Computed values

r2SCAN+rVV10 gives cubic K$_2$SnCl$_6$(100) on top of tetragonal CaO$_2$(001) a work of separation (WoS) of 0.187 J m-2, a smallest cross-interface atomic separation of 2.77 angstrom and an interfacial dipole of 0.0286 eV. r2SCAN+rVV10 gives rhombohedral Ni$_3$Se$_2$(01-12) on top of cubic Co(110) a work of separation (WoS) of 3.04 J m-2, a smallest cross-interface atomic separation of 2.42 angstrom and a contact potential across the interface of 0.320 eV. r2SCAN+rVV10 predicts that cubic Rh(111) on top of rhombohedral Zr$_3$O(0001) has a work of separation (WoS) of 5.75 J m-2, a smallest cross-interface atomic separation of 2.42 angstrom and a contact potential across the interface of 0.81 eV. r2SCAN+rVV10 predicts that tetragonal ZnSnP$_2$(110) on top of cubic RbCaF$_3$(110) has a work of separation (WoS) of 0.795 J m-2, a smallest cross-interface atomic separation of 2.04 angstrom and an interfacial dipole of 1.22 eV. r2SCAN+rVV10 gives F-43m ZnSe(111)A on P-3m1 SrZn2P2(0001) a work of separation (WoS) of 0.92 J m-2, a smallest cross-interface atomic separation of 2.52 angstrom and an interfacial dipole of -0.15 eV. r2SCAN+rVV10 gives orthorhombic Sc$_2$S$_3$(001) on top of cubic LiAlGe(110) a work of separation (WoS) of 0.643 J m-2, a smallest cross-interface atomic separation of 2.38 angstrom and an interfacial dipole of 0.430 eV. r2SCAN+rVV10 predicts that I4/mmm La2O2Te(101) on P-6m2 InSe(0001) has a work of separation (WoS) of 0.36 J m-2, a smallest cross-interface atomic separation of 3.29 angstrom and an interfacial dipole of -1.35 eV. r2SCAN+rVV10 gives P63/mcm Hf5Ge3(10-10) on Fm-3m HoAs(100) a work of separation (WoS) of 2.26 J m-2, a smallest cross-interface atomic separation of 2.72 angstrom and a contact potential across the interface of -0.28 eV.